Computed values

1. MgZn4Co6O16 in #8: r2SCAN+U shifted to the HSE06 gap principal refractive index at 589 nm (axis inclined 17° to c) 2.81, refractive index at 589 nm in a direction 17° from the a axis 2.94, index of refraction for b-polarized light (589 nm) 3.06
2. MnCoB3 in #63: r²SCAN density 6.31 g/cc, decomposition energy (negative if stable) 28 meV/atom, energy of cohesion 5.60 eV atom⁻¹, total density of states (TDOS) at EF 0.30 per eV per atom
3. Al2PAs in R-3m: PBEsol lowest Γ-point phonon frequency excluding acoustic modes (imaginary reported as negative) 86.35 1/cm
4. CePO4 (cerium phosphate) in #180: r2SCAN+U net magnetic moment μ 0.06 Bohr magnetons per atom
5. NbV3Ga2C2 in P3m1: r²SCAN ε2^inter(3 eV) 18, ε2^inter(5 eV) 15
6. FeCo4Si2 in #166: PBEsol density 7.392 g/cc, mean distance to the closest neighbouring atom 2.290 Å, lattice parameter a 3.812 Å, c lattice constant 18.63 Å, mean radius of the first coordination shell around the cobalt site 2.458 Å
7. LiMgVO4 in Cmcm, at 300 K: r²SCAN median free path of the heat carriers 22 nm, median vg of heat-carrying phonons 3.9 km s⁻¹, thermal-conductivity-weighted median phonon lifetime 5.1 ps
8. Ba2SeS in #59, 600 K: r2SCAN+rVV10 median free path of the heat carriers 20 nm, median vg of heat-carrying phonons 1.9 km s⁻¹, thermal-conductivity-weighted median phonon lifetime 9.2 ps
9. Ba3SrSb2O9 in #164: r2SCAN shifted to the HSE06 gap static refractive index n(0) 1.96, ε_inf 3.82, real refractive index (589 nm) 2.00, double refraction at long wavelengths 0.006, double refraction for 589 nm light 0.009, Abbe number (νd) 28
10. Mn2Co2Pt2AlGa in #115, superlattice, 1/1 stacking: mBEEF net magnetic moment μ 1.27 Bohr magnetons per atom
11. Zr2VB4 in #71, biaxial ε∥ = +2.4%, (001) plane: PET-OMAD-S (machine-learned potential) ΔE vs. the undeformed cell 15.42 meV/atom, average in-plane stress (tensile positive) 9.445 GPa
12. BaCa4Cd in #123, biaxial ε∥ = -1.5%, (001) plane: r2SCAN+D3(BJ)+SOC (remark: doubtful) ΔE vs. the undeformed cell 1.711 meV/atom
13. Hf2CrAl in #123: r²SCAN Cr spin moment magnitude (with SOC) 1.14 μB, total spin moment (SOC included) 0.72 μB per formula unit
14. C22H36N4O12 in #2: r2SCAN+rVV10 VB1–VB2 splitting 0.05 eV
15. amorphous Hf50Si23Lu14Al13 oxide: r2SCAN+rVV10 (remark: a learned potential made the glass) ε∞ 3.58, zero-frequency dielectric constant 13.5
16. K4Cu3Br10 in I4/mmm: r2SCAN+U+rVV10 average Bader charge of K 0.87 e, average Bader charge of Cu 0.73 e, average Bader charge of Br -0.56 e
17. Be4SO3 in #38, under biaxial strain of +2% in the (001) plane, other dimensions fixed: PBEsol total (electronic + ionic) dielectric constant 9.7
18. RbAlF4 (rubidium tetrafluoroaluminate) in #127, (001)-oriented surface, top layer a half layer of Rb, then F: r²SCAN γ_surf 0.33 J m-2
19. VPt3Zn2 in #123: HSE06 calculated band gap Eg 0.00 eV
20. CaZrO3 (001)/Pt (001) interface: r2SCAN+rVV10 interfacial separation 1.94 Å
21. MoGeSi in #22: LAK mean density of states in a window of roughly ±0.2 eV centred on EF 0.245 states/eV per atom
22. ilmenite-type zinc metasilicate in #148: r²SCAN Fröhlich polaron constant α of conduction electrons 1.61, Eb (electron polaron) 136 meV, conduction-band polaron mass 0.50 mₑ, hole Fröhlich parameter αh 5.86, average LO phonon energy 83 meV
23. wurtzite-stannite Ag2HgSnS4: HSE06 calculated lowest direct bandgap 1.03 eV, calculated E_gap with SO coupling 1.02 eV, calculated Eg^dir (with SOC) 1.02 eV; vs lab value: band gap = 1.32 eV (wurtzite-stannite)
24. YMoAlC in C2/c: PET-MAD, harmonic, on a structure that the potential relaxed and DFT didn't MLIP-predicted lowest ω_opt(Γ) (< 0 if imaginary) 124 1/cm, MLIP highest zone-center phonon frequency without the non-analytical correction 556 1/cm, lowest phonon frequency at cell-doubling wavevectors from a machine-learning potential (negative if imaginary) 45 1/cm, largest imaginary phonon frequency from a machine-learning potential (given as negative, 0 if none) 0 1/cm, maximum phonon frequency (machine-learning potential) 557 1/cm, ⟨ωph⟩ (ML potential) 260 1/cm